First-principles data

## MgAg₄Ga₄ (C2/m)
DFT-r2SCAN results
absorption of a small sphere in water (400 to 700 nm): 12 μm²/μm³
absorption of a small sphere in water (700 to 1350 nm): 2.1 μm²/μm³

## CaPd₂Zn (R-3m)
DFT-r2SCAN results
absorption of a small sphere in water (400 to 700 nm): 27 μm²/μm³
absorption of a small sphere in water (700 to 1350 nm): 8.3 μm²/μm³

## Y₃Ni₆Ga₂ (Im-3m)
DFT-r2SCAN results
absorption of a small sphere in water (400 to 700 nm): 19 μm²/μm³
absorption of a small sphere in water (700 to 1350 nm): 4.2 μm²/μm³

## La₄MgAg₅ (P4/mmm)
DFT-r2SCAN results
absorption of a small sphere in water (400 to 700 nm): 27 μm²/μm³
absorption of a small sphere in water (700 to 1350 nm): 6.4 μm²/μm³